According to optB86b-vdW, D024 TiPd₃ has a unit cell volume (16 atoms) of 236.2 Å³.
According to PBE+U, Eu₂FeF₆ (Cmce) has a unit cell volume of 581.8 Å³ and a number of formula units Z of 4.
At the PBEsol level, Na3ClI2 (Imm2) shows a unit cell volume of 461.1 Å³ and a number of formula units Z of 2.
At the r²SCAN level, CaAu2Si2 (Fmmm) shows a unit cell volume of 377.1 Å³ and a number of formula units Z of 4.
According to WC, LaMgZn₂Al₂ (P3̄m1) has a unit cell volume of 120.0 Å³ and a number of formula units Z of 1.
According to r2SCAN+D3(BJ)-ATM, YInS₃ (Pnma) has a unit cell volume (Z = 4) of 436.6 Å³.
According to PET-MAD-S 1.6 (machine-learned potential), MgHgTe₂ (Pmn2₁) has a unit cell volume (8 atoms) of 276.8 Å³ and a volume per atom of 34.60 Å³.
According to r2SCAN+rVV10, TlCdAsCl₆ (P312) has a unit cell volume of 261.3 Å³ and a number of atoms in the cell of 9.